Calculated properties

| compound | space group | method | remark | result |
|---|---|---|---|---|
| spinel Li2NiMn3O8 | - | r²SCAN+U | - | unit cell volume 545.4 Å³; number of formula units Z 4 |
| Al5InGa2Sb4As4 | P1 | DFT (PBEsol) | - | volume of the unit cell 432.2 Å³; number of formula units Z 1 |
| TiGeO4 | No. 113 | DFT (PBEsol) | - | unit cell volume (Z = 2) 118.8 Å³ |
| Pb3Cu2Zn2P4 | No. 164 | DFT (PBEsol) | - | volume of the unit cell (Z = 1) 213.8 Å³ |
| LaAgNb4O12 | No. 3 | DFT (PBEsol) | - | unit cell volume 477.0 Å³; number of atoms in the cell 36 |
| MoSSe | P-6m2 | PBE+D3(BJ) | - | unit-cell volume 221.4 Å³; number of formula units Z 4 |
| La3CuMn4O12 | No. 155 | r²SCAN+U | - | unit cell volume (hexagonal axes, Z = 3) 680.4 Å³; volume per atom 11.34 Å³ |
| SnPbCl2I2 | No. 2 | r²SCAN+rVV10 | - | unit cell volume 419.0 Å³; number of formula units Z 2; volume per atom 34.92 Å³ |
| Be2ClF7 | No. 40 | r²SCAN+rVV10 | - | cell volume V (40 atoms) 542.4 Å³ |
| ordered Hf0.5Ti2.5N2 | No. 12 | r2SCAN meta-GGA | - | unit cell volume (20 atoms) 235.8 Å³ |
| MgCdSeTe | No. 156 | DFT-LDA | - | unit cell volume 120.0 Å³; number of formula units Z 1; volume per atom 30.00 Å³ |
| Mn2SCl2 | No. 164 | r²SCAN+rVV10 | - | unit cell volume (Z = 1) 101.4 Å³; volume per atom 20.29 Å³ |
| Mn3Ga2Al | No. 65 | PET-OMat-S (machine-learned potential) | - | unit cell volume (Z = 2) 159.5 Å³ |
| Ba3La2S6 | No. 139 | PET-OMAD-S (machine-learned potential) | - | conventional cell volume 711.4 Å³; number of formula units Z 2 |
| WMoN2 | No. 156 | DFT (PBE) | - | volume of the conventional unit cell 163.3 Å³; number of formula units Z 4 |
| TiSiN2O | No. 4 | SevenNet-l3i5 (machine-learned potential) | - | unit cell volume 144.1 Å³; number of formula units Z 2 |
| NdCd | No. 221 | LDA+U | doubtful: the run may have ended in a false, metastable or unconverged electronic or spin state | conventional cell volume (2 atoms) 57.46 Å³ |
| WTiC2 | No. 115 | r2SCAN meta-GGA | - | volume of the conventional unit cell (Z = 1) 51.62 Å³ |
| AlScTa2O8 | No. 3 | SevenNet-l3i5+D3(BJ) (machine-learned potential) | - | conventional cell volume 131.6 Å³; number of atoms in the cell 12 |
| PmTh2Pd | No. 63 | r2SCAN meta-GGA | - | unit cell volume 461.8 Å³; number of atoms in the cell 16 |
| gamma-Ag2WO4 | Fd-3m | r2SCAN meta-GGA | - | volume of the conventional unit cell 815.9 Å³; number of formula units Z 8; volume per atom 14.57 Å³ |
| Ti3Pd13 | No. 187 | DFT (PBEsol) | - | cell volume (16 atoms) 232.2 Å³ |
| In3AlP4 | No. 156 | DFT (PBEsol) | - | conventional cell volume 192.7 Å³; number of formula units Z 1 |
| antifluorite potassium telluride | - | DFT (PBEsol) | - | unit-cell volume 529.6 Å³; number of formula units Z 4; volume per atom 44.13 Å³ |